Calculations on an interstitial H atom in orthorhombic CaF2 with r2SCAN with HSE06 band edges yield a charge-state transition level (−/+) referenced to the VBM of 6.36 eV and a charge-state transition level (−/+) under the CBM of 3.66 eV. With r2SCAN with HSE06 band edges, we obtain for a substitutional As impurity at the Si site in beta-K2SO4-type Ba2SiO4 a charge-state transition level (−/+) referenced to the VBM of 4.08 eV, a charge-state transition level (−/+) under the CBM of 2.34 eV, a charge-state transition level (3−/−) referenced to the VBM of 5.40 eV and a charge-state transition level (3−/−) under the CBM of 1.02 eV. Calculations on As on S's site in P2S7 [P21/c] (site 4e at 0.4 0.74 0.66) with r2SCAN+rVV10 with HSE06 band edges yield a charge-state transition level (0/+) referenced to the VBM of 0.76 eV, a donor ionization energy (0/+) of 2.20 eV, an acceptor ionization energy (−/0) of 1.91 eV and a charge-state transition level (−/0) under the CBM of 1.06 eV. Calculations on Sn on Hf's site next to Ta on Hf's site in monoclinic HfO2 [P21/c] with PBE0 yield a charge-state transition level (−/+) referenced to the VBM of 4.68 eV. With r2SCAN with HSE06 band edges, we obtain for a substitutional La impurity at the Ba site in double perovskite YBa2SbO6 a charge-state transition level (−/+) referenced to the VBM of 4.50 eV and a charge-state transition level (−/+) under the CBM of 1.22 eV. With DD-RSH-CAM, we obtain for a substitutional S impurity at the F site in TaLiF6 [R-3, rhombohedral] (remark: further charges may be stable) a charge-state transition level (+/3+) referenced to the VBM of 6.54 eV, a charge-state transition level (+/3+) under the CBM of 6.49 eV, a charge-state transition level (0/+) referenced to the VBM of 7.01 eV, a donor ionization energy (0/+) of 6.01 eV, an acceptor ionization energy (−/0) of 8.74 eV and a charge-state transition level (−/0) under the CBM of 4.29 eV. With HSE06, we obtain for a substitutional F impurity at the O site in VGaO4 [Cmcm, orthorhombic] (site 8f at 0 0.24 0.03) a charge-state transition level (0/+) referenced to the VBM of 2.58 eV and a donor ionization energy (0/+) of 2.18 eV. With HSE06, we obtain for a Rb interstitial in In5RbS8 [C2/m, monoclinic] a charge-state transition level (0/+) referenced to the VBM of 2.33 eV and a donor ionization energy (0/+) of 0.00 eV. With r2SCAN+rVV10 with HSE06 band edges, we obtain for N on O's site in Sr4SbAsO [I4mm] (remark: further charges may be stable) an acceptor ionization energy (−/0) of 0.31 eV and a charge-state transition level (−/0) under the CBM of 1.44 eV. With HSE06, we obtain for a substitutional Br impurity at the Se site in GeIrSe [P21, monoclinic] (site 2a at 0.34 0.26 0.94) a charge-state transition level (0/+) referenced to the VBM of 0.79 eV, a donor ionization energy (0/+) of 0.56 eV, an acceptor ionization energy (−/0) of 0.91 eV and a charge-state transition level (−/0) under the CBM of 0.44 eV. Calculations on an interstitial H atom in Cs2GeCl6 [Fm-3m, cubic] with r2SCAN+rVV10 with HSE06 band edges yield a charge-state transition level (0/+) referenced to the VBM of 2.65 eV, a donor ionization energy (0/+) of 0.81 eV, an acceptor ionization energy (−/0) of 3.11 eV and a charge-state transition level (−/0) under the CBM of 0.35 eV. Calculations on a substitutional F impurity at the Se site in PdSe2 [P21/c, monoclinic] with HSE06 yield an acceptor ionization energy (−/0) of 0.65 eV and a charge-state transition level (−/0) under the CBM of 0.39 eV. With r2SCAN+rVV10 with HSE06 band edges, we obtain for C on N's site in Li(NH3)BH4 [Pnma] a charge-state transition level (0/+) referenced to the VBM of 3.70 eV, a donor ionization energy (0/+) of 3.68 eV, an acceptor ionization energy (−/0) of 5.18 eV and a charge-state transition level (−/0) under the CBM of 2.20 eV. With HSE06, we obtain for a Ta vacancy defect in TaYBa2O6 [Fm-3m, cubic] (remark: The perfect crystal gains by a distortion that a defect or a carrier set off in another calculation, so it is probably unstable at 0 K, and these numbers are for the undistorted form) a charge-state transition level (2+/3+) referenced to the VBM of 1.11 eV, a charge-state transition level (2+/3+) under the CBM of 3.85 eV, a charge-state transition level (−/2+) referenced to the VBM of 1.53 eV and a charge-state transition level (−/2+) under the CBM of 3.43 eV. With r2SCAN with HSE06 band edges, we obtain for an Ag vacancy defect in Al2Ag2Se3S [C2, monoclinic] an acceptor ionization energy (−/0) of 0.13 eV and a charge-state transition level (−/0) under the CBM of 2.37 eV. Calculations on a substitutional S impurity at the N site in a-Al0.5N0.5 (mean over sites) with HSE06 (remark: this method failed its lab check in oxides; a learned potential made the glass; the carrier often lies away from the defect) yield a charge-state transition level (−/+) referenced to the VBM of 2.91 eV and a charge-state transition level (−/+) under the CBM of 0.60 eV. Calculations on a substitutional Ge impurity at the La site paired with an O vacancy defect in hexagonal La2O3 with r2SCAN yield a charge-state transition level (+/3+) referenced to the VBM of 2.08 eV, a charge-state transition level (−/+) referenced to the VBM of 3.37 eV and a charge-state transition level (3−/−) referenced to the VBM of 3.57 eV. With HSE06, we obtain for interstitial N in orthorhombic MgGeN2 [Pna21] a charge-state transition level (+/2+) referenced to the VBM of 0.85 eV, a charge-state transition level (+/2+) under the CBM of 3.29 eV, a charge-state transition level (0/+) referenced to the VBM of 1.54 eV, a donor ionization energy (0/+) of 2.60 eV, an acceptor ionization energy (−/0) of 2.83 eV and a charge-state transition level (−/0) under the CBM of 1.32 eV. Calculations on a Si interstitial in Si with r2SCAN yield a charge-state transition level (0/2+) referenced to the VBM of 0.44 eV and an acceptor ionization energy (−/0) of 0.83 eV. With r2SCAN with HSE06 band edges, we obtain for a substitutional Cl impurity at the O site in wolframite-type NbScO4 [P2/c, monoclinic] (site 4g at 0.24 0.11 0.59) a charge-state transition level (0/+) referenced to the VBM of 4.11 eV, a donor ionization energy (0/+) of 1.02 eV, an acceptor ionization energy (−/0) of 4.29 eV and a charge-state transition level (−/0) under the CBM of 0.84 eV. With r2SCAN with HSE06 band edges, we obtain for a substitutional Mg impurity at the Y site in InYF6 [Fm-3m, cubic] (remark: further charges may be stable) an acceptor ionization energy (−/0) of 3.25 eV and a charge-state transition level (−/0) under the CBM of 5.05 eV. Calculations on a substitutional Al impurity at the Ti site in Ti3Mg2O8 [P63mc, hexagonal] with HSE06 yield an acceptor ionization energy (−/0) of 1.27 eV and a charge-state transition level (−/0) under the CBM of 3.12 eV. With r2SCAN, we obtain for Li on Be's site next to interstitial H in wurtzite BeO [P63mc] a charge-state transition level (0/+) referenced to the VBM of -0.30 eV and a charge-state transition level (2−/0) referenced to the VBM of 5.48 eV. Calculations on a Ti vacancy defect in TiSrSiO5 [C2/c, monoclinic] with r2SCAN with HSE06 band edges (remark: further charges may be stable) yield a charge-state transition level (2+/3+) referenced to the VBM of 1.21 eV, a charge-state transition level (2+/3+) under the CBM of 3.31 eV, a charge-state transition level (+/2+) referenced to the VBM of 1.45 eV and a charge-state transition level (+/2+) under the CBM of 3.07 eV.